First-principles data

Q: What does r²SCAN give for CsAgAlF6 in Pnma?
A: The unit-cell volume (Z = 4) is 549.7 Å³ and the volume per atom is 15.27 Å³.

Task: estimate the GGA-PBEsol result for Er2O2S in P-3m1.
Answer: unit-cell volume (5 atoms) 78.28 Å³

Q: What does r²SCAN give for langasite-type SnGa5La3O14?
A: The unit-cell volume (23 atoms) is 307.7 Å³.

Task: estimate the GGA-PBEsol result for NaHg2 in P6/mmm.
Answer: unit-cell volume 70.05 Å³ and number of formula units Z 1

Task: estimate the PET-OMat-S (machine-learned potential) result for Cu2RbCsH4 in #216.
Answer: unit-cell volume 505.3 Å³, number of formula units Z 4 and volume per atom 15.79 Å³

Q: What does r²SCAN+U give for UBa2F8 in #139?
A: The unit-cell volume (Z = 2) is 444.8 Å³.

Q: What does vdW-DF3-opt1 give for CaBa3 in #187?
A: The unit-cell volume is 207.1 Å³ and the number of atoms in the cell is 4.

Task: estimate the r²SCAN result for ZnAl3 in Pm-3m.
Answer: unit-cell volume 62.72 Å³ and number of atoms in the cell 4

Task: estimate the HSE06 result for ruthenium diselenide in #136.
Answer: unit-cell volume 119.0 Å³, number of atoms in the cell 6 and volume per atom 19.83 Å³

Task: estimate the r²SCAN result for ZnCaSr in #123.
Answer: unit-cell volume (Z = 2) 202.2 Å³

Task: estimate the B3LYP result for Cr3Si-type AlMo3.
Answer: unit-cell volume (Z = 2) 122.6 Å³

Task: estimate the GGA-PBEsol result for Zn2Mg3Ca3 in #189.
Answer: unit-cell volume (8 atoms) 209.1 Å³ and volume per atom 26.14 Å³

Task: estimate the r²SCAN+U result for PdNiNaO4 in #74.
Answer: unit-cell volume (28 atoms) 317.8 Å³

Task: estimate the GGA-PBE result for VTi2MoO8 in #35.
Answer: unit-cell volume (Z = 2) 258.9 Å³

Task: estimate the r²SCAN result for cubic perovskite lead titanate.
Answer: unit-cell volume (5 atoms) 60.93 Å³ and volume per atom 12.19 Å³

Task: estimate the r²SCAN+D3(BJ) result for rhombohedral tungsten disulfide.
Answer: unit-cell volume (hexagonal axes, Z = 3) 161.6 Å³

Q: What does r²SCAN give for IrNi3La2Si4 in #115?
A: The unit-cell volume is 164.1 Å³, the number of atoms in the cell is 10 and the volume per atom is 16.41 Å³.

Q: What does PET-OMat-S (machine-learned potential) give for CuCr2Se4 in Fd-3m?
A: The unit-cell volume is 1123 Å³ and the number of formula units Z is 8.

Q: What does LAK give for WReO6 in P4/mmm?
A: The unit-cell volume is 109.8 Å³ and the number of formula units Z is 1.

Task: estimate the r²SCAN result for Al3InP3Sb in #156.
Answer: unit-cell volume 191.1 Å³ and number of formula units Z 1

Task: estimate the r²SCAN result for TaZn3 in P-6m2.
Answer: unit-cell volume 61.89 Å³, number of formula units Z 1 and volume per atom 15.47 Å³

Q: What does GGA-PBEsol give for NaLiZrF6 in P312?
A: The unit-cell volume (Z = 1) is 121.8 Å³.

Q: What does r²SCAN give for LuCoGa5 in P4/mmm?
A: The unit-cell volume (7 atoms) is 114.5 Å³ and the volume per atom is 16.36 Å³.

Q: What does GGA-PBEsol give for Lu4Sc2IrO12 in P1?
A: The unit-cell volume (19 atoms) is 230.3 Å³.

Q: What does B3LYP give for antiperovskite Ni3MgC?
A: The unit-cell volume is 55.70 Å³, the number of atoms in the cell is 5 and the volume per atom is 11.14 Å³.

Q: What does SevenNet-0 (machine-learned potential) give for Ni3CaSr2Si6 in #12?
A: The unit-cell volume (24 atoms) is 445.9 Å³.

Q: What does CHGNet 0.3.0 (machine-learned potential) give for c-boron phosphide?
A: The unit-cell volume (8 atoms) is 93.64 Å³ and the volume per atom is 11.70 Å³.

Q: What does r²SCAN give for Mo14NbTa in #65?
A: The unit-cell volume is 510.7 Å³ and the number of atoms in the cell is 32.

Task: estimate the r²SCAN+rVV10 result for Sn3Al2N4 in #164.
Answer: unit-cell volume (9 atoms) 127.9 Å³

Q: What does WC give for tetragonal silver indium sulfide?
A: The unit-cell volume (Z = 4) is 387.1 Å³.

Task: estimate the r²SCAN result for ScLaSb in #139.
Answer: unit-cell volume 346.5 Å³ and number of formula units Z 4

Q: What does GGA-PBEsol give for Mg4Au3As in R-3m?
A: The unit-cell volume (hexagonal axes) is 426.2 Å³ and the number of atoms in the cell is 24.